Simulation summary

Nb8Ti (I4/mmm) (-2.4% biaxial strain in the (100) plane) was studied in HSE, where its density of states within about 0.2 eV of the Fermi level equals 1.173 states/eV per atom, its energy relative to the unstrained cell equals 16.83 meV/atom and its mean in-plane stress, positive in tension equals -6.426 GPa.